Simulation summary

Crystal; Space group; Theory; Result
beta-LiZnPO4·H2O; -; r²SCAN; "electron density-of-states effective mass 0.53 mₑ; 300 K effective density of conduction-band states N_C 9.6e+18 per cm³; gap to the next-higher conduction band 0.41 eV; hole mass 18 mₑ; m_h* (DOS) 15 mₑ; VB effective density of states at 300 K 1.5e+21 per cm³"
orthorhombic lanthanum chromite; -; r²SCAN+U; "electron density-of-states effective mass 3.5 mₑ; 300 K effective density of conduction-band states N_C 1.7e+20 per cm³; energy separation to the next conduction band of the same spin 0.00 eV; hole mass 4.9 mₑ; m_h* (DOS) 9.3 mₑ; VB effective density of states at 300 K 7.1e+20 per cm³"
K-Al-Bi compound K3AlBi2; Ibam; r²SCAN+rVV10; "electron density-of-states effective mass 0.12 mₑ; 300 K effective density of conduction-band states N_C 9.9e+17 per cm³; gap to the next-higher conduction band 1.04 eV; hole mass 1.4 mₑ; m_h* (DOS) 2.0 mₑ; VB effective density of states at 300 K 7.3e+19 per cm³"
BaTc2O8 (barium technetium oxide); C2/m; r²SCAN; "electron density-of-states effective mass 6.4 mₑ; 300 K effective density of conduction-band states N_C 4.1e+20 per cm³; gap to the next-higher conduction band 0.06 eV; hole mass 4.0 mₑ; m_h* (DOS) 9.6 mₑ; VB effective density of states at 300 K 7.5e+20 per cm³"
Cs2CeGe3O9; P6_3/m; r²SCAN; "electron density-of-states effective mass 39 mₑ; 300 K effective density of conduction-band states N_C 6e+21 per cm³; gap to the next-higher conduction band 0.00 eV; hole mass 5.7 mₑ; m_h* (DOS) 14 mₑ; VB effective density of states at 300 K 1.3e+21 per cm³"
C28H22Br4O4; P-1; r²SCAN+rVV10; "electron density-of-states effective mass 4.1 mₑ; 300 K effective density of conduction-band states N_C 2.1e+20 per cm³; gap to the next-higher conduction band 2.14 eV; hole mass 1.5 mₑ; m_h* (DOS) 4.6 mₑ; VB effective density of states at 300 K 2.5e+20 per cm³"
Fr2DyAgF6 (francium dysprosium silver fluoride); Fm-3m; r²SCAN; "electron density-of-states effective mass 0.45 mₑ; 300 K effective density of conduction-band states N_C 7.7e+18 per cm³; gap to the next-higher conduction band 2.76 eV; hole mass 3.9 mₑ; m_h* (DOS) 20 mₑ; VB effective density of states at 300 K 2.3e+21 per cm³"
Cs2PbV3F12 (cesium lead vanadium fluoride); C2/m; r²SCAN+U; "electron density-of-states effective mass 6.2 mₑ; 300 K effective density of conduction-band states N_C 3.8e+20 per cm³; energy separation to the next conduction band of the same spin 0.00 eV; energy separation to the opposite-spin conduction band minimum 1.79 eV; hole mass 7.4 mₑ; m_h* (DOS) 5.1 mₑ"
FrNa2PS4; I-42m; r²SCAN+rVV10; "electron density-of-states effective mass 0.80 mₑ; 300 K effective density of conduction-band states N_C 1.8e+19 per cm³; gap to the next-higher conduction band 1.61 eV; hole mass 1.8 mₑ; m_h* (DOS) 3.3 mₑ; VB effective density of states at 300 K 1.5e+20 per cm³"
C6H9BBr3P; P2_1/c; r²SCAN+rVV10; "electron density-of-states effective mass 5.5 mₑ; 300 K effective density of conduction-band states N_C 3.2e+20 per cm³; gap to the next-higher conduction band 0.00 eV; hole mass 7.2 mₑ; m_h* (DOS) 8.7 mₑ; VB effective density of states at 300 K 6.5e+20 per cm³"
Fr2TiS3 (francium titanium sulfide); Cmcm; r²SCAN+rVV10; "electron density-of-states effective mass 3.7 mₑ; 300 K effective density of conduction-band states N_C 1.8e+20 per cm³; gap to the next-higher conduction band 0.67 eV; hole mass 1.0 mₑ; m_h* (DOS) 4.1 mₑ; VB effective density of states at 300 K 2e+20 per cm³"
Yb2MgS4 (ytterbium magnesium sulfide); Fd-3m; r²SCAN; "electron density-of-states effective mass 7.7 mₑ; 300 K effective density of conduction-band states N_C 5.4e+20 per cm³; energy separation to the next conduction band of the same spin 0.00 eV; hole mass 2.3 mₑ; m_h* (DOS) 1.8 mₑ; VB effective density of states at 300 K 6.3e+19 per cm³"
C12H11Cl2HgNOS; P-1; r²SCAN+rVV10; "electron density-of-states effective mass 2.0 mₑ; 300 K effective density of conduction-band states N_C 7.3e+19 per cm³; gap to the next-higher conduction band 0.14 eV; hole mass 28 mₑ; m_h* (DOS) 12 mₑ; VB effective density of states at 300 K 1.1e+21 per cm³"
CaNi2O4 (calcium nickel oxide); Pbcm; r²SCAN+U; "electron density-of-states effective mass 0.93 mₑ; 300 K effective density of conduction-band states N_C 2.3e+19 per cm³; energy separation to the next conduction band of the same spin 0.27 eV; energy separation to the opposite-spin conduction band minimum 1.67 eV; hole mass 1.5 mₑ; m_h* (DOS) 1.1 mₑ"
AgOsF6; R-3; r²SCAN; "electron density-of-states effective mass 15 mₑ; 300 K effective density of conduction-band states N_C 1.5e+21 per cm³; energy separation to the next conduction band of the same spin 0.01 eV; hole mass 4.3 mₑ; m_h* (DOS) 5.5 mₑ; VB effective density of states at 300 K 3.2e+20 per cm³"
Na2SnGeO5; P4/nmm; r²SCAN; "electron density-of-states effective mass 0.34 mₑ; 300 K effective density of conduction-band states N_C 4.9e+18 per cm³; gap to the next-higher conduction band 1.60 eV; hole mass 19 mₑ; m_h* (DOS) 37 mₑ; VB effective density of states at 300 K 5.7e+21 per cm³"
PbGa2Se2S2; Cccm; r²SCAN+rVV10; "electron density-of-states effective mass 1.1 mₑ; 300 K effective density of conduction-band states N_C 2.7e+19 per cm³; gap to the next-higher conduction band 0.59 eV; hole mass 0.71 mₑ; m_h* (DOS) 1.3 mₑ; VB effective density of states at 300 K 3.7e+19 per cm³"
sodium lanthanum titanate; R3; r²SCAN; "electron density-of-states effective mass 3.1 mₑ; 300 K effective density of conduction-band states N_C 1.3e+20 per cm³; gap to the next-higher conduction band 0.00 eV; hole mass 2.6 mₑ; m_h* (DOS) 6.8 mₑ; VB effective density of states at 300 K 4.5e+20 per cm³"
Cs2RbMoBr6 (cesium rubidium molybdenum bromide); Fm-3m; r²SCAN+U+rVV10; "electron density-of-states effective mass 1.4 mₑ; 300 K effective density of conduction-band states N_C 4.2e+19 per cm³; energy separation to the next conduction band of the same spin 0.11 eV; hole mass 3.1 mₑ; m_h* (DOS) 3.7 mₑ; VB effective density of states at 300 K 1.8e+20 per cm³"
K2Ho2US6 (potassium holmium uranium sulfide); C2/m; r²SCAN+rVV10; "electron density-of-states effective mass 14 mₑ; 300 K effective density of conduction-band states N_C 1.3e+21 per cm³; energy separation to the next conduction band of the same spin 0.19 eV; m_h* (DOS) 22 mₑ; VB effective density of states at 300 K 2.6e+21 per cm³; energy offset ΔE to the next same-spin valence band 0.01 eV"
RbNaMnCl6 (rubidium sodium manganese chloride); P312; r²SCAN+U+rVV10; "electron density-of-states effective mass 9.5 mₑ; 300 K effective density of conduction-band states N_C 7.3e+20 per cm³; energy separation to the next conduction band of the same spin 0.01 eV; energy separation to the opposite-spin conduction band minimum 1.73 eV; hole mass 27 mₑ; m_h* (DOS) 24 mₑ"
Mg2VN3 (magnesium vanadium nitride); C2/c; r²SCAN; "electron density-of-states effective mass 2.2 mₑ; 300 K effective density of conduction-band states N_C 8e+19 per cm³; gap to the next-higher conduction band 0.77 eV; hole mass 0.54 mₑ; m_h* (DOS) 0.59 mₑ; VB effective density of states at 300 K 1.1e+19 per cm³"
Y5AgS8 (yttrium silver sulfide); I-4; r²SCAN; "electron density-of-states effective mass 1.2 mₑ; 300 K effective density of conduction-band states N_C 3.4e+19 per cm³; gap to the next-higher conduction band 0.17 eV; hole mass 1.4 mₑ; m_h* (DOS) 3.1 mₑ; VB effective density of states at 300 K 1.4e+20 per cm³"
LiCuSe; Pnma; r²SCAN; "electron density-of-states effective mass 0.21 mₑ; 300 K effective density of conduction-band states N_C 2.5e+18 per cm³; gap to the next-higher conduction band 0.63 eV; hole mass 0.71 mₑ; m_h* (DOS) 1.9 mₑ; VB effective density of states at 300 K 6.5e+19 per cm³"